Simulation summary

compound  symmetry  case  theory  cleaving energy [J m-2]
YI₃  R3̄, #148  2D form, 2-layer-thick film  HSE06+D3  0.1